[hybrid DFT (HSE06)] Cd3InNS3 (space group Pmn21): computed direct band gap = 1.67 eV, computed band-gap energy (incl. SOC) = 1.67 eV